First-principles data

Formula, Symmetry, Method, Bulk modulus [GPa]
RhCaBa2, Immm, r²SCAN+rVV10, 12.9